Computed values

| Crystal | Space group | Case | Functional | Remark | Result |
|---|---|---|---|---|---|
| Co$_2$In$_3$MnS$_8$ | R$\bar{3}$m, #166 | - | r²SCAN | - | ΔH$_f$ -0.68 eV atom⁻¹ |
| MnRh2Cd4 | P4/mmm | - | r²SCAN | - | bulk modulus 104 GPa |
| PtTe$_2$(0001) on top of AlInAs$_2$(100) [zincblende (110)] | - | - | r2SCAN+rVV10 with HSE06 band edges | this method failed a lab check: a barrier's change between two metals on one substrate | n-type barrier height 0.60 eV; p-type barrier height 0.80 eV |
| MnNbF$_6$ | P$\bar{1}$, #2 | - | r2SCAN+U and HSE06 | - | static dielectric constant κ 7.2 |
| TiPtSn(110) on cubic LaAlO$_3$(110) | - | - | r2SCAN+rVV10 | - | ideal work of separation (W$_{sep}$) 1.85 J/m^2; minimum atom–atom distance between film and substrate 1.84 angstrom; dipole-induced potential shift at the interface 0.83 eV |
| ordered Ba$_{2.5}$Ca$_{0.5}$Mg$_2$(101) surface | P4/mmm, #123 | thickness t = 12.7 Å | AM05 | doubtful | D(E) averaged from about 0.2 eV below to about 0.2 eV above E$_F$ 0.975 states/eV per atom |
| Na$_2$Mg$_5$HfTa$_4$Ru$_4$ | P4mm, #99 | - | r²SCAN | - | total magnetic moment per atom 0.00 Bohr magnetons per atom |
| pyrochlore Cd$_2$Os$_2$O$_7$ | - | - | r²SCAN | - | E above hull 0.0 meV atom⁻¹; cohesive energy of the solid 4.72 eV atom⁻¹; mass per unit volume 8.99 g/cm^3; formation energy per atom including spin-orbit coupling -1.246 eV atom⁻¹ |
| K₃CeBi₃Se₈ | R-3m | - | r2SCAN+rVV10 | - | ΔH$_f$ -1.09 eV atom⁻¹ |
| Y4C2Te | Cmcm | - | r²SCAN | - | d$_{NN}$(Y–C) 2.47 angstrom; d$_{NN}$(Y–Te) 3.04 angstrom |
| Sr$_2$Ti$_6$O$_{11}$N$_2$ | Cm, #8 | - | r²SCAN | - | elastic constant C$_{46}$ 19.7 GPa |
| SrAuGe$_2$ | Cmcm, #63 | (001) plane strained biaxially by +1% | PBEsol | - | D(E) averaged from about 0.2 eV below to about 0.2 eV above E$_F$ 0.378 states/eV per atom; strain energy 0.705 meV atom⁻¹; average of the two in-plane principal stresses (tension taken as positive) 0.551 GPa |
| zinc-blende BeS | F-43m | - | r²SCAN | - | d$_{NN}$(Be–S) 2.11 angstrom |
| Y$_3$Ag$_4$MnS$_8$ | C2/m, #12 | - | r2SCAN shifted to the HSE06 gap | - | principal index of refraction at λ = 589 nm with vibration direction 8° from c 2.41; refractive index for 589 nm light polarised parallel to the b-axis 2.59; refractive index at 589 nm nearly normal to the bc plane 2.98 |
| Cs2AsH | Cmcm | - | r2SCAN+rVV10 | - | average Bader charge of Cs 0.72 e; average Bader charge of As -1.04 e; average Bader charge of H -0.39 e |
| CaGeO$_3$ wollastonite | P$\bar{1}$, #2 | - | r²SCAN | - | d$_{NN}$(Ge–O) 1.71 angstrom; d$_{NN}$(Ca–O) 2.30 angstrom |
| GaAl$_2$P$_3$ | P3m1, #156 | ε_[0001] = +0.8%, uniaxial | MACE-MPA-0 (machine-learned potential) | - | atomic volume 20.9 Å³/atom |
| Tl$_4$PaU$_3$O$_{12}$ | Im$\bar{3}$m, #229 | - | r2SCAN+U | - | m*$_{DOS}$ (electrons) 8.2 m₀; electron effective density of states (Nc) at 300 K 5.9e+20 per cm³; gap to the next-higher conduction band in the same spin channel 0.00 eV; effective mass of holes 38 m₀; DOS effective mass m*$_{DOS}$ (holes) 20 m₀; effective density of states in the valence band at 300 K 2.3e+21 per cm³ |
| HfTi3CN3 | Pm-3m | - | r²SCAN | - | mass per unit volume 7.620 g/cm^3; mean NN distance 2.172 angstrom; a-axis lattice constant 4.344 angstrom; mean bond length between the Ti site and its 6 nearest neighbours 2.172 angstrom |
| CdAl$_4$As$_4$Se | R3m, #160 | - | r²SCAN | - | ΔH$_f$ -0.64 eV atom⁻¹ |
| AcFePH | P4/nmm, #129 | - | r²SCAN | - | number of 6d electrons per actinium atom in filled states 2.1; number of 5f electrons per actinium atom in filled states 0.5; Ac 5f-band center vs. E$_F$ (occupied states) -3.46 eV; number of 3d electrons per iron atom in filled states 6.7; Fe 3d-band center vs. E$_F$ (occupied states) -2.90 eV; number of 3p electrons per phosphorus atom in filled states 3.9 |
| Mg$_8$ZnIn$_2$ | Immm, #71 | - | r²SCAN | - | plasma frequency ω$_p$ 5.35 eV; Fermi velocity v$_F$ (rms) 8.57 ×10⁵ m/s; product of resistivity and mean free path 15.8 ×10⁻¹⁶ Ω m²; minimum unscreened plasma frequency 5.18 eV; ω$_p$,max 5.51 eV; figure of merit ρλ along the optimal transport axis 15.5 ×10⁻¹⁶ Ω m² |
| La2IrInC | P4/mmm | - | r²SCAN | - | lightness (L*) 79; color coordinate a* 3; CIE 1976 b* coordinate 9; CIELAB chroma 10 |
| SrZrSe$_3$ | Pnma, #62 | 300 K | r2SCAN+rVV10 | - | frequency below which phonons contribute 50% of κ$_L$ 50 cm⁻¹; frequency below which phonons contribute 90% of κ$_L$ 147 cm⁻¹ |